Computed values

Al2ScSe4 (R-3m) | vdW-DF-cx | layer exfoliation energy 18.8 meV/Å^2
Ba2AgAl (R3m) | r2SCAN+rVV10 | layer exfoliation energy 25.5 meV/Å^2 | layer exfoliation energy (ΔE_exf) 125 meV per atom | single-layer electronic density of states at the Fermi energy 0.19 per eV per atom | monolayer band overlap 0.27 eV | single-layer work function Φ 2.38 eV
Rh2SrBaGe2 (P4mm) | r2SCAN+rVV10 | layer exfoliation energy 46.7 meV/Å^2 | layer exfoliation energy (ΔE_exf) 134 meV per atom | single-layer electronic density of states at the Fermi energy 0.95 per eV per atom | ΔV_vac across the monolayer 0.20 eV | monolayer thickness t (top to bottom atomic plane) 5.35 Å
AlCdCl4 (P-1) | r2SCAN+rVV10 | layer exfoliation energy 10.7 meV/Å^2 | layer exfoliation energy (ΔE_exf) 32 meV per atom | monolayer ionization potential 6.59 eV | electron affinity of the monolayer 3.05 eV
palladium ditelluride (PdTe2) (Cmce) | r2SCAN+rVV10 | layer exfoliation energy 31.9 meV/Å^2 | layer exfoliation energy (ΔE_exf) 149 meV per atom | interlayer binding energy for an energetically more favourable stacking 32.7 meV/Å^2
niobium(IV) sulfide (NbS2) (R3m), layer: kind 3 of 3 | r2SCAN+rVV10 | layer exfoliation energy 23.9 meV/Å^2 | layer exfoliation energy (ΔE_exf) 78 meV per atom | interlayer binding energy for an energetically more favourable stacking 24.6 meV/Å^2 | single-layer electronic density of states at the Fermi energy 0.64 per eV per atom | single-layer work function Φ 5.45 eV